Simulation summary

Ga₅Al₃Sb₈ [R3m] was studied in PET-OMAD-S (machine-learned potential), where its cell volume (hexagonal axes, 48 atoms) equals 1380 Å³. Ag₅Tl₃ [C2/m] was studied in HISS (remark: doubtful: the cells may differ in a second way, such as a distortion that only some of them made, so their differences needn't come from the stated change), where its volume of the unit cell equals 337.7 Å³ and its number of atoms in the cell equals 16. KSrPd3Au [R3m] was studied in r²SCAN, where its unit cell volume (hexagonal axes, 18 atoms) equals 370.6 Å³. Within r²SCAN+D3(BJ)-ATM, HfGaAl [P4/nmm] is found to have a cell volume V (Z = 2) of 102.8 Å³. Mg₁₀TlCd [C2] was studied in PBE, where its unit cell volume (Z = 2) equals 548.1 Å³ and its volume per atom equals 22.84 Å³. Within r²SCAN+rVV10, Cs2P3Se6 [P21/c] is found to have a unit-cell volume of 1400 Å³ and a number of atoms in the cell of 44. Ca3Cu6As3SbP2 [P31m] was studied in r²SCAN, where its cell volume V equals 287.6 Å³ and its number of formula units Z equals 1. Within r²SCAN+rVV10, AgPb₂BS₄ [Amm2] is found to have a volume of the conventional unit cell (Z = 2) of 359.2 Å³. K₂BaSi₄ [Ima2] was studied in CHGNet 0.3.0 (machine-learned potential) (remark: doubtful: it relaxed to a cell whose proportions differ from the given one's by over 8%), where its unit cell volume equals 1703 Å³ and its number of formula units Z equals 8. Within SevenNet-l3i5 (machine-learned potential), LiUN2 [I41/amd] is found to have a unit cell volume (16 atoms) of 211.9 Å³. Hf₄Mo [Fmmm] was studied in HSE06, where its volume of the conventional unit cell (Z = 4) equals 420.6 Å³ and its volume per atom equals 21.03 Å³. Within WC, rutile hafnium oxide [P4₂/mnm] is found to have a unit cell volume (Z = 2) of 75.30 Å³. Within r²SCAN+rVV10, WTeSe [Cm] is found to have a unit cell volume of 280.4 Å³, a number of formula units Z of 4 and a volume per atom of 23.37 Å³. Within vdW-DF-C09, SrCuGe3 [I4mm] is found to have a cell volume of 199.5 Å³ and a number of atoms in the cell of 10. Ca₂Rh₃Be [R3̄m] was studied in r²SCAN, where its unit cell volume (hexagonal axes) equals 298.4 Å³, its number of atoms in the cell equals 18 and its volume per atom equals 16.58 Å³. Within HSE06, Rb2ZnF6 [Fm-3m] is found to have a unit-cell volume of 634.6 Å³ and a number of formula units Z of 4. VNi₂Ir [I4̄m2] was studied in r²SCAN, where its cell volume V equals 95.84 Å³ and its number of formula units Z equals 2. HfGe₃O₈ [Cmmm] was studied in PBE, where its unit cell volume equals 252.4 Å³, its number of formula units Z equals 2 and its volume per atom equals 10.52 Å³. Within r²SCAN+U, AgCrF4 [Fdd2] is found to have a volume of the conventional unit cell of 614.9 Å³, a number of atoms in the cell of 48 and a volume per atom of 12.81 Å³. Within revPBE+D3, phosphorus pentaselenide (P₂Se₅) [P2₁/c] is found to have a volume of the conventional unit cell (28 atoms) of 654.4 Å³. LiMgPdAu [F-43m] was studied in r²SCAN, where its cell volume equals 256.2 Å³, its number of atoms in the cell equals 16 and its volume per atom equals 16.01 Å³. Within r²SCAN, ThMgAsN [P3m1] is found to have a cell volume of 82.72 Å³ and a number of formula units Z of 1. TiTa₂Nb₂ [C2/m] was studied in r²SCAN, where its unit cell volume equals 178.4 Å³, its number of atoms in the cell equals 10 and its volume per atom equals 17.84 Å³. Within PW91, wurtzite cadmium selenide is found to have a cell volume V of 118.1 Å³, a number of atoms in the cell of 4 and a volume per atom of 29.53 Å³.